Simulation summary

We ran r2SCAN meta-GGA on Cu₂InGaS₄ (space group I4̄2m, tetragonal) and found that its energy above hull is 3 meV/atom, its cohesive energy is 3.78 eV/atom and its density is 4.60 g/cm³.
When FrCuInF₆ (space group Imma, orthorhombic) is calculated with r2SCAN meta-GGA, the sizes of spin moments (with spin-orbit coupling, Cu) is 0.76 μB.
We ran r²SCAN+rVV10 on BaSrCaBr₆ (space group P3̄1c, trigonal) and found that its mean Bader charge (Ba) is 1.60 e, its mean Bader charge (Sr) is 1.59 e, its mean Bader charge (Ca) is 1.57 e and its mean Bader charge (Br) is -0.79 e.
We ran r²SCAN+U+rVV10 on CuUCl₆ (space group C2/m, monoclinic) and found that its field gradient Vzz (Cu) is 2.06 ×10²¹ V/m², its field gradient's asymmetry (Cu) is 0.29, its quadrupole coupling size (Cu) is 11.0 MHz and its highest NQR line (Cu) is 5.56 MHz.
When O_N in chalcopyrite Ga₀.₅Al₀.₅N (growth conditions giving the lowest defect formation energy) is calculated with r²SCAN with HSE06 band edges (remark: further charges may be stable), the formation energy with Fermi level at valence band top (charge +1) is -1.84 eV and the formation energy with Fermi level at valence band top (charge -1) is 6.60 eV.
When V₄WC₄ (space group I4/m, tetragonal) is calculated with GGA-PBEsol, the lowest optical phonon at the zone centre (negative if imaginary) is 125.5 cm⁻¹.
When MgYNi2Ga2 (space group P-3m1) is calculated with GGA-PBEsol, the resistivity times mean free path, ρλ (in the basal plane) is 8.702 10⁻¹⁶ Ω m², the resistivity times mean free path, ρλ (along c) is 12.88 10⁻¹⁶ Ω m², the Poisson's ratio (Hill average) is 0.313, the longitudinal speed of sound in a polycrystal is 5.024 km/s, the transverse speed of sound in a polycrystal is 2.622 km/s and the elastic Debye temperature is 344.9 K.
When HgCu (space group P-6m2) is calculated with HSE06 hybrid DFT (remark: doubtful: it includes the strain energy of another functional's geometry), the energy of formation is 0.15 eV/atom.